Calculated properties

r2SCAN meta-GGA run on BaCaAu2Ge2 in P-3m1 finished: wavelength of the dip in R(λ) = 700 nm, reflectance at the dip = 35 %